MoWS2Te2 (P3m1, no. 156) / rev-vdW-DF2 / unit cell volume: 128.9 Å³ / number of formula units Z: 1
CdSn4S3Te2 (R3m, no. 160) / PET-OMat-S (machine-learned potential) / cell volume V (hexagonal axes, 30 atoms): 818.3 Å³
PtSn2NbTe4Se4 (P2/m, no. 10) / r²SCAN+D3(BJ) / volume of the unit cell (Z = 1): 329.5 Å³
Ni5Mo (P-62m, no. 189) / r²SCAN+rVV10 / conventional cell volume (Z = 1): 66.43 Å³
Os2LaSi2 (I4/mmm, no. 139) / revTPSS / unit-cell volume: 174.8 Å³ / number of atoms in the cell: 10
C4S6 (P21/c, no. 14) / r²SCAN+rVV10 / volume of the conventional unit cell: 379.6 Å³ / number of formula units Z: 2
AlGaInP3 (P3m1, no. 156) / PW91 / unit-cell volume: 136.2 Å³ / number of formula units Z: 1
Sn3In5Au2Cu2 (Fmm2, no. 42) / DFT-r2SCAN / volume of the unit cell (48 atoms): 1092 Å³ / volume per atom: 22.74 Å³
Bi2SrSe4 (R-3m, no. 166) / rev-vdW-DF2 / cell volume V (hexagonal axes, 21 atoms): 620.3 Å³
Hg5ZrMg3 (I4mm, no. 107) / r²SCAN+rVV10 / cell volume (18 atoms): 367.7 Å³ / volume per atom: 20.43 Å³
Hf4GeC2 (Cmcm, no. 63) / DFT-r2SCAN / unit-cell volume: 437.4 Å³ / number of formula units Z: 4
rock salt magnesium sulfide (Fm-3m, no. 225) / DFT-PBE / conventional cell volume: 142.9 Å³ / number of atoms in the cell: 8
Sn3GeSi2 (Imm2, no. 44) / RPBE / volume of the conventional unit cell (12 atoms): 351.3 Å³
ordered Mg0.75Cd0.25O (Cmmm, no. 65) / PET-OMat-S (machine-learned potential) / cell volume: 172.0 Å³ / number of atoms in the cell: 16
Pb3GeS3Se (Pmmm) / HSEsol / unit cell volume: 198.1 Å³ / number of atoms in the cell: 8
Cu3Si2Te2O13 (P-1, no. 2) / r²SCAN+D4 / cell volume: 305.6 Å³ / number of formula units Z: 1 / volume per atom: 15.28 Å³